First-principles data

[r2SCAN+rVV10] AgPb2Br5 [C2/c]: constant-volume heat capacity (Cv, 50 K) = 131.2 J/(mol K), constant-volume heat capacity (Cv, 100 K) = 176.8 J/(mol K), constant-volume heat capacity (Cv, 200 K) = 193.6 J/(mol K), constant-volume heat capacity (Cv, 298 K) = 196.8 J/(mol K), constant-volume heat capacity (Cv, 600 K) = 199.2 J/(mol K), constant-volume heat capacity (Cv, 1000 K) = 199.2 J/(mol K)
[r2SCAN] NiZrP₂ [P4/nmm]: constant-volume heat capacity (Cv, 50 K) = 14.0 J/(mol K), constant-volume heat capacity (Cv, 100 K) = 46.0 J/(mol K), constant-volume heat capacity (Cv, 200 K) = 78.4 J/(mol K), constant-volume heat capacity (Cv, 298 K) = 89.2 J/(mol K), constant-volume heat capacity (Cv, 600 K) = 96.8 J/(mol K), constant-volume heat capacity (Cv, 1000 K) = 98.8 J/(mol K)